DFT results

We ran r2SCAN on BaRh2Ga2 (I4/mmm) and found that its principal plasma energy ratio ħω_p,mid/ħω_p,max is 0.99, its solar absorptivity of a planar surface is 43 %, its T_vis (daylight, 10 nm thick film) is 31 %, its localized surface plasmon resonance quality factor −ε_1/ε_2 at 633 nm is 0.24, its reflectance R at λ = 633 nm is 55 % and its variation of reflectance R with polarisation at 633 nm is 22 points. When Mg3Au2Hg (P4/mmm) is calculated with r2SCAN, the principal plasma energy ratio ħω_p,mid/ħω_p,max is 1, the solar absorptivity of a planar surface is 12 %, the T_vis (daylight, 10 nm thick film) is 24 %, the localized surface plasmon resonance quality factor −ε_1/ε_2 at 633 nm is 2.85, the reflectance R at λ = 633 nm is 89 % and the variation of reflectance R with polarisation at 633 nm is 0 points. When MoAlSi (I4mm) is calculated with r2SCAN+rVV10, the principal plasma energy ratio ħω_p,mid/ħω_p,max is 1, the solar absorptivity of a planar surface is 54 %, the T_vis (daylight, 10 nm thick film) is 41 %, the localized surface plasmon resonance quality factor −ε_1/ε_2 at 633 nm is 0.00, the reflectance R at λ = 633 nm is 37 % and the variation of reflectance R with polarisation at 633 nm is 11 points. We ran r2SCAN on Zr₄GeSb₇ (Pm) and found that its principal plasma energy ratio ħω_p,mid/ħω_p,max is 0.81, its solar absorptivity of a planar surface is 48 %, its T_vis (daylight, 10 nm thick film) is 17 %, its localized surface plasmon resonance quality factor −ε_1/ε_2 at 633 nm is 0.00, its reflectance R at λ = 633 nm is 52 % and its variation of reflectance R with polarisation at 633 nm is 7 points. We ran r2SCAN on SrSb₃O₆ (R-3) (remark: only rough, in a semimetal) and found that its principal plasma energy ratio ħω_p,mid/ħω_p,max is 0.41.